First-principles data

With DFT-PBE, we obtain for rhombohedral Gd2AuAl6Si4 in R-3m, no. 166 a unit cell volume (hexagonal axes, Z = 3) of 780.4 Å³ and a volume per atom of 20.01 Å³.

Calculations on Ca2AgIn in Fm-3m with DFT-HSE06 yield a unit cell volume (16 atoms) of 440.8 Å³.

Calculations on monoclinic AgAlSSe in Cc, no. 9 with PET-OMAD-S+D3(BJ) (machine-learned potential) yield a unit cell volume (16 atoms) of 343.6 Å³.

With HISS, we obtain for tetragonal YRu2GeP in I4mm, no. 107 a unit cell volume (Z = 2) of 161.8 Å³ and a volume per atom of 16.18 Å³.

Calculations on monoclinic Rb2Tl3Hf2F13 in C2/m, no. 12 with DFT-PBE yield a unit cell volume of 792.4 Å³, a number of atoms in the cell of 40 and a volume per atom of 19.81 Å³.

Calculations on monoclinic Li7Si2O6(AsO4) in C2, no. 5 with DFT-r2SCAN yield a unit cell volume of 396.4 Å³, a number of formula units Z of 2 and a volume per atom of 9.910 Å³.

With PET-MAD-S 1.6+D3(BJ) (machine-learned potential), we obtain for trigonal HgCd3S3Te in P3m1, no. 156 a unit cell volume (8 atoms) of 218.4 Å³.

With DFT-r2SCAN, we obtain for LaPd3Pt2 in Amm2 a unit cell volume of 222.4 Å³ and a number of atoms in the cell of 12.

Calculations on monoclinic AgAlSi2O6 in C2/c, no. 15 with DFT-HSE06 yield a unit cell volume (Z = 4) of 419.6 Å³.

Calculations on LuGa2AlO6 in R3 with DFT-PBE yield a unit cell volume (hexagonal axes) of 316.1 Å³ and a number of atoms in the cell of 30.

Calculations on Re2RuZn2P3 in Pmc21 with r2SCAN+rVV10 yield a unit cell volume of 222.6 Å³, a number of atoms in the cell of 16 and a volume per atom of 13.91 Å³.

Calculations on orthorhombic HfV3SiC2 in Cmcm, no. 63 with MACE-MPA-0 (machine-learned potential) yield a unit cell volume (Z = 4) of 335.5 Å³.

With DFT-r2SCAN, we obtain for Mg2RhB2 in Immm a unit cell volume (Z = 2) of 119.5 Å³ and a volume per atom of 11.95 Å³.

Calculations on TiSn3S3Se5 in P3m1 with optPBE-vdW yield a unit cell volume (Z = 1) of 305.3 Å³.

With r2SCAN+rVV10, we obtain for orthorhombic MgAl4As4Te in Pca21, no. 29 a unit cell volume of 978.0 Å³ and a number of atoms in the cell of 40.

With r2SCAN+rVV10, we obtain for monoclinic Rb2Pa2UTe6 in C2/m, no. 12 a unit cell volume (22 atoms) of 884.4 Å³ and a volume per atom of 40.20 Å³.